Formula, Symmetry, Case, Method, Remark, Result
ilmenite LiNbO3, -, niobium vacancy, r2SCAN with HSE06 band edges, -, transition level above valence band (+3/+2) 0.91 eV; transition level below conduction band (+3/+2) 4.59 eV
ScWN3, R3c, O on N's site, r2SCAN with HSE06 band edges, -, transition level above valence band (+1/0) 2.44 eV; transition level below conduction band (+1/0) 0.00 eV
cubic BAs, F-43m, Si on As's site next to a vacancy of B, HSE06 hybrid DFT, -, transition level above valence band (0/-1) 0.65 eV; transition level below conduction band (0/-1) 1.17 eV; transition level above valence band (-1/-2) 1.02 eV; transition level below conduction band (-1/-2) 0.81 eV
O60Y40 glass, -, "carbon interstitial, mean over sites", HSE06 hybrid DFT, this method failed its lab check; a learned potential made the glass; often metastable, transition level above valence band (+1/0) 3.54 eV; transition level below conduction band (+1/0) 1.62 eV
LiInMo3O8, P3m1, "O vacancy, site 3d at 0.16 0.84 0.78", DD-RSH-CAM, -, transition level above valence band (+2/+1) 1.36 eV; transition level below conduction band (+2/+1) 1.78 eV; transition level above valence band (+1/0) 1.46 eV; transition level below conduction band (+1/0) 1.68 eV; transition level above valence band (0/-1) 2.42 eV; transition level below conduction band (0/-1) 0.72 eV
alpha-Si3N4, "P31c, no. 159", interstitial silicon, HSE06 hybrid DFT, -, transition level above valence band (0/-1) 4.16 eV; transition level below conduction band (0/-1) 1.97 eV; transition level above valence band (-1/-2) 4.29 eV; transition level below conduction band (-1/-2) 1.84 eV; transition level above valence band (-2/-4) 6.06 eV; transition level below conduction band (-2/-4) 0.07 eV
O62.5Al25Hf12.5 glass, -, "sulfur atom occupying an oxygen site, mean over sites", r2SCAN meta-GGA, the same calculation in HSE06 failed its lab check; a learned potential made the glass, transition level above valence band (+2/+1) 1.51 eV; transition level above valence band (+1/0) 0.81 eV; transition level above valence band (0/-1) 4.45 eV; transition level above valence band (+2/0) 1.16 eV
Al4SbAs3, "P-43m, no. 215", magnesium atom occupying an aluminum lattice site, DD-RSH-CAM, further charges may be stable, transition level above valence band (0/-1) 0.12 eV; transition level below conduction band (0/-1) 1.35 eV
cinnabar-type HgSe, "P3221, no. 154", fluorine atom occupying a selenium lattice site, HSE06 hybrid DFT, -, transition level above valence band (+1/-1) 1.16 eV; transition level below conduction band (+1/-1) 0.26 eV
BaZn2O3, "Immm, no. 71", interstitial oxygen, HSE06 hybrid DFT, -, transition level above valence band (0/-2) 1.87 eV; transition level below conduction band (0/-2) 1.28 eV
Cu2HgSiTe2S2, "C2, no. 5", phosphorus atom occupying a silicon lattice site, HSE06 hybrid DFT, -, transition level above valence band (+1/0) 1.01 eV; transition level below conduction band (+1/0) 0.00 eV
Ag2Ga2SeS3, "C2, no. 5", nitrogen atom occupying a selenium lattice site, HSE06 hybrid DFT, -, transition level above valence band (0/-1) 0.45 eV; transition level below conduction band (0/-1) 1.58 eV
LiTaO3, "Pnma, no. 62", "fluorine atom occupying an oxygen lattice site, site 4c at 0.39 0.25 0.69", HSE06 hybrid DFT, further charges may be stable, transition level above valence band (+1/0) 4.24 eV; transition level below conduction band (+1/0) 0.00 eV
As2SeS2, "P21/c, no. 14", "arsenic vacancy, site 4e at 0.29 0.67 0.98", HSE06 hybrid DFT, -, transition level above valence band (+1/-1) 0.90 eV; transition level below conduction band (+1/-1) 0.89 eV; transition level above valence band (-1/-3) 1.71 eV; transition level below conduction band (-1/-3) 0.08 eV
CuInSeS, "Cc, no. 9", fluorine atom occupying a selenium lattice site, HSE06 hybrid DFT, -, transition level above valence band (+1/0) 0.99 eV; transition level below conduction band (+1/0) 0.01 eV
PtIn6Ge2O9, "Fm-3m, no. 225", antimony atom occupying a germanium lattice site, HSE06 hybrid DFT, -, transition level above valence band (+1/-1) 1.77 eV; transition level below conduction band (+1/-1) 0.77 eV
O60Sr20Ti20 glass, -, "hydrogen interstitial, mean over sites", HSE06 hybrid DFT, this method failed its lab check; a learned potential made the glass, transition level above valence band (+1/-1) 3.86 eV; transition level below conduction band (+1/-1) 0.94 eV
C10H12CdN4O4, "P-1, no. 2", "hydrogen vacancy, site 2i at 0.32 0.55 0.2", HSE06 hybrid DFT, -, transition level above valence band (+1/0) 2.73 eV; transition level below conduction band (+1/0) 2.20 eV; transition level above valence band (0/-1) 2.82 eV; transition level below conduction band (0/-1) 2.11 eV
2H-MoS2, -, neodymium atom occupying a molybdenum lattice site, HSE06 hybrid DFT, "further charges may be stable; The perfect crystal gains by a distortion that a defect or a carrier set off in another calculation, so it is probably unstable at 0 K, and these numbers are for the undistorted form; 4f levels left out", transition level above valence band (0/-1) 0.08 eV; transition level below conduction band (0/-1) 1.26 eV
CuAu-I GaAlAs2, -, interstitial aluminum, r2SCAN with HSE06 band edges, further charges may be stable, transition level above valence band (+1/0) 1.83 eV; transition level below conduction band (+1/0) 0.02 eV
Ag2Ti4O9, "C2/m, no. 12", "chlorine atom occupying an oxygen lattice site, site 4i at 0.48 0 0.14", HSE06 hybrid DFT, -, transition level above valence band (+1/0) 2.28 eV; transition level below conduction band (+1/0) 0.89 eV
Ba3Zr2O7, "I4/mmm, no. 139", barium-on-zirconium antisite defect, r2SCAN with HSE06 band edges, further charges may be stable, transition level above valence band (0/-2) 1.58 eV; transition level below conduction band (0/-2) 3.11 eV
O60La20Al20 glass, -, "boron atom occupying an aluminum site, mean over sites", r2SCAN meta-GGA, the same calculation in HSE06 failed its lab check; a learned potential made the glass, transition level above valence band (+1/0) 0.02 eV; transition level above valence band (0/-1) 4.11 eV
InP, -, tin atom occupying an indium lattice site, r2SCAN+rVV10 with HSE06 band edges, further charges may be stable, transition level above valence band (+1/0) 1.41 eV; transition level below conduction band (+1/0) 0.01 eV
Ba2ZnN2, I4/mmm, Zn vacancy, r2SCAN with HSE06 band edges, -, transition level above valence band (+3/+2) 0.38 eV; transition level below conduction band (+3/+2) 0.90 eV
skutterudite IrP3, -, germanium atom occupying a phosphorus lattice site, HSE06 hybrid DFT, -, transition level above valence band (0/-1) 0.00 eV; transition level below conduction band (0/-1) 0.72 eV
BaTeO3, "P21/m, no. 11", "fluorine atom occupying an oxygen lattice site, site 2e at 0.85 0.25 0.89", HSE06 hybrid DFT, -, transition level above valence band (+1/-1) 2.96 eV; transition level below conduction band (+1/-1) 0.94 eV
Cu2Al2TeSe3, "C2, no. 5", copper vacancy, HSE06 hybrid DFT, -, transition level above valence band (0/-1) 0.08 eV; transition level below conduction band (0/-1) 2.01 eV
orthorhombic perovskite BaTiO3, -, niobium atom occupying a titanium lattice site, HSE06 hybrid DFT, "further charges may be stable; By its imaginary polar vibration the perfect crystal would distort at 0 K, and these numbers are for the undistorted form", transition level above valence band (+1/0) 3.41 eV; transition level below conduction band (+1/0) 0.51 eV
SrSiO3, P-1, "Si vacancy, site 2i at 0.38 0.66 0.71", HSE06 hybrid DFT, -, transition level above valence band (+2/+1) 0.89 eV; transition level below conduction band (+2/+1) 5.30 eV; transition level above valence band (-1/-2) 3.07 eV; transition level below conduction band (-1/-2) 3.12 eV
Li2MgBr4, "Cmmm, no. 65", aluminum atom occupying a magnesium lattice site, r2SCAN with HSE06 band edges, further charges may be stable, transition level above valence band (+1/-1) 4.27 eV; transition level below conduction band (+1/-1) 1.53 eV
CuMg2AlSe4, "I-42m, no. 121", nitrogen atom occupying a selenium lattice site, HSE06 hybrid DFT, further charges may be stable, transition level above valence band (0/-1) 0.45 eV; transition level below conduction band (0/-1) 2.26 eV